Simulation summary

amorphous cobalt-chromium-boron (74 at.% Co, 5 at.% Cr and 21 at.% B)
functional: r2SCAN
remark: a learned potential made the glass
density: 8.209 g/cm³
mean coordination: 12.31
mean bond length: 2.410 Å
formation energy: 0.045 eV/atom

Fe$_3$Mn$_3$NiPd [Cmcm, No. 63], pressure: 4.5 GPa
functional: PBEsol+DMFT
largest lasting moment of a d shell in the paramagnet: 3.192 μB
largest instantaneous moment of a d shell: 3.437 μB

Ba$_4$O$_6$Pt [R-3c, No. 167]
functional: r2SCAN
vibrational free energy (50 K): 45 meV/atom
vibrational free energy (100 K): 42 meV/atom
vibrational free energy (200 K): 26 meV/atom
vibrational free energy (298 K): 2 meV/atom
vibrational free energy (600 K): -114 meV/atom
vibrational free energy (1000 K): -325 meV/atom

amorphous Zr36Hf26Al23Y15 oxide
functional: r2SCAN+rVV10
remark: a learned potential made the glass
density: 6.01 g/cm³

F$_4$In$_2$Mg [C2/c, No. 15]
functional: r2SCAN
energy above hull: 63 meV/atom
cohesive energy: 4.08 eV/atom
density: 4.71 g/cm³

copper dialuminide (110)/lithium iodide (100)
functional: r2SCAN+rVV10
shortest distance across: 2.81 Å
interface dipole: 0.55 eV

CdSe$_2$Zn [P3m1, No. 156], point defect $\mathrm{Cr_{Zn}}$, in the growth environment that most promotes this defect
functional: r2SCAN+rVV10 with HSE06 band edges
formation energy with Fermi level in mid gap: 0.72 eV

beta-brass (CuZn)
functional: r2SCAN
interband ε2 (3 eV): 13
interband ε2 (5 eV): 5.0

MoS$_2$Se$_2$W [P3m1, No. 156], T/K = 300
functional: r2SCAN+rVV10
median speed (heat carriers along the worst direction): 1.4 km/s
median lifetime (heat carriers along the worst direction): 120 ps

HgNpGeI6 [P312]
functional: HSE06
calculated band gap: 0.70 eV

RhRuSnTi [F-43m, No. 216]
functional: r2SCAN
unscreened plasma energy of free electrons: 2.29 eV
lowest plasmon: 9.20 eV
sunlight absorbed by an opaque piece: 51 %
daylight through a 10 nm film: 18 %
mean interband ε2 from 800 to 2500 nm: 17

MgMoN2 [P63/mmc], Re on Mo's site
functional: r2SCAN with HSE06 band edges
transition level above valence band (+1/0): 1.17 eV

BiIn$_4$Te$_3$ [I4/mmm, No. 139]
functional: r2SCAN+rVV10
bulk modulus: 50 GPa

Ge$_2$HfO$_8$Zr [I-4m2, No. 119], mobile holes (h⁺)
functional: r2SCAN with spin–orbit coupling
highest power factor over relaxation time (300 K): 23 ×10¹⁰ W/(m K² s)
highest power factor over relaxation time (600 K): 47 ×10¹⁰ W/(m K² s)
highest power factor over relaxation time (900 K): 58 ×10¹⁰ W/(m K² s)

RhSiTa [Pnma, No. 62], mobile electrons
functional: HSE06 with spin–orbit coupling
highest power factor over relaxation time (300 K): 0.76 ×10¹⁰ W/(m K² s)
highest power factor over relaxation time (600 K): 1.3 ×10¹⁰ W/(m K² s)
highest power factor over relaxation time (900 K): 1.7 ×10¹⁰ W/(m K² s)

C15H18ClNO [P-1]
functional: r2SCAN+rVV10
electron density of states mass: 4.9 m_e
effective density of conduction states at 300 K: 2.7e+20 per cm³
distance to the next conduction band: 0.00 eV
hole mass: 17 m_e
hole density of states mass: 8.7 m_e
effective density of valence states at 300 K: 6.4e+20 per cm³

HfN$_4$NbZr$_2$ [P3m1, No. 156]
functional: PBEsol
remark: without LO-TO splitting
top optical phonon: 656 cm⁻¹

hexagonal thulium manganite [P6$_3$cm, No. 185]
functional: r2SCAN+U
hole mass (in the ab plane): 4.4 m_e
hole mass (along c): 20 m_e

titanium disilicide [Pnma, No. 62]
functional: r2SCAN
mean Bader basin volume (Ti): 10.0 Å³
mean Bader basin volume (Si): 16.7 Å³

As$_4$Cu$_8$Li$_2$Mg$_2$S$_{13}$(100) surface [I222, No. 23]
functional: r2SCAN
surface ionization energy: 5.02 eV

Na$_2$PuSe$_4$U [P2/m, No. 10]
functional: r2SCAN+rVV10
volume: 26.4 Å³ per atom

C$_4$H$_3$N$_2$O$_3$PZn [P2$_1$/c, No. 14]
functional: r2SCAN+rVV10
electrons per atom (filled shells, Zn 3d): 9.9
band centre from the valence band top (filled shells, Zn 3d): -4.08 eV
electrons per atom (filled shells, C 2p): 2.8
band centre from the valence band top (filled shells, C 2p): -5.54 eV
electrons per atom (filled shells, P 3p): 1.3
band centre from the valence band top (filled shells, P 3p): -5.33 eV

Y4Ni3Ge12 [Pmm2]
functional: r2SCAN
resistivity times mean free path along worst axis: 143 ×10⁻¹⁶ Ω m²

Cd$_2$HgSSe$_2$ [Cmc2$_1$, No. 36]
functional: HSE06
calculated band gap: 1.20 eV